Calculated properties

crystal  symmetry  method  bulk modulus [GPa]
rhombohedral Li(O2)4  R-3m  r²SCAN  19
ScAg7  Fm-3m  r²SCAN  98
rhombohedral BiInS2  R-3m  r2SCAN+rVV10  67
BiSbTe3  C2/m  r2SCAN+rVV10  25
Fe2CoPd2Ni  P4mm  EAM (force field)  169
rhombohedral Sc5Ti3N8  R-3m  r²SCAN  243
NaLi2MoF6  R-3  MACE-MPA-0 (machine-learned potential)  50
trigonal BaGeWO6  P-31c  r²SCAN  104
monoclinic SrSO3  P21/m  r²SCAN  64
monoclinic Bi2Ti4O11  C2/c  r²SCAN  125
orthorhombic Cr4GaB4  Pmmn  r²SCAN  231
monoclinic SrZnP  C2/m  PET-OMat-S (machine-learned potential)  48
tetragonal FePd9Al2  P4/mmm  r²SCAN  183
tetragonal BaPrMn2O6  P4/mmm  r2SCAN+U  177
monoclinic Sc6Ge2SbS3  C2/m  r²SCAN  83
Ba3TiS4O  R3m  GGA-PBEsol  40